formula & space group & case & method & remark & result \\
\hline
CaPtInSn & #36 & - & r²SCAN & - & product of resistivity and electron mean free path along the least favourable axis 27.8 ×10⁻¹⁶ Ω m² \\
AuNiO2 & #15 & - & PBEsol+DMFT & - & largest local d moment surviving at long times in the paramagnet 1.568 μ_B; instantaneous d-shell moment (maximum over sites) 1.733 μ_B \\
YCuSb2 & #129 & - & r²SCAN & - & unscreened Drude plasma energy 4.96 eV; minimum principal-axis bare plasma energy ħω_p,min 2.12 eV; lowest plasmon frequency 15.32 eV; absorptance averaged over the solar spectrum in the opaque limit 45 %; luminous transmittance of a 10 nm thick film 26 %; width of the hyperbolic region 0.25 eV \\
Mg4ZnSe5 & R3m & Al on Zn's site, in the growth that favours it most & r²SCAN+rVV10 with HSE06 band edges & further charges may be stable & ΔH_f (E_F = E_VBM + E_g/2) -0.40 eV \\
RuGe53 & #216 & - & r²SCAN & - & net magnetization 0.00 μB/atom \\
As2SeS2 & #14 & temperature: 300 K & r²SCAN+rVV10 & - & lattice thermal conductivity κ_L in the a direction 0.85 W m⁻¹ K⁻¹; phonon thermal conductivity along b 1.3 W m⁻¹ K⁻¹; c-axis lattice thermal conductivity 2.3 W m⁻¹ K⁻¹ \\
CoAg8 & #139 & - & EAM (force field) & - & C44 55.44 GPa; polycrystalline Poisson's ratio ν (Hill average) 0.353; v_L (polycrystal) 3.949 km s⁻¹; polycrystalline shear wave velocity 1.883 km s⁻¹; elastic-constant Debye temperature T_D 248.0 K \\
PuNTe & P4/nmm & +3% biaxial strain in the (001) plane & HSE06 & - & net magnetization 1.14 μB/atom \\
LaAu & #62 & - & r²SCAN & - & high-frequency edge of the phonon DOS 122 cm-1; average phonon wavenumber 78 cm-1; Debye temperature from the mean lattice vibrational frequency 150 K; maximum phonon gap 0 cm-1; ZPVE 14.5 meV atom⁻¹; specific isochoric heat capacity c_v at T = 298 K 0.147 J g⁻¹ K⁻¹ \\
Cu2ZrTe2S & #12 & - & r²SCAN & - & elastic constant C44 16.2 GPa; elastic constant C55 18.1 GPa; elastic constant C66 23.1 GPa; elastic constant C15 9.7 GPa; elastic constant C25 4.6 GPa; elastic constant C35 4.4 GPa \\
CrRhAu & #129 & - & r²SCAN & not the ground state; doubtful & ΔH_f 0.22 eV atom⁻¹ \\
Zr4Nb3 & #11 & - & r²SCAN & - & 400–700 nm absorption cross section per volume of a sphere in water in the small-particle limit 16 μm²/μm³; 700–1350 nm absorption cross section per volume of a sphere in water in the small-particle limit 3.6 μm²/μm³ \\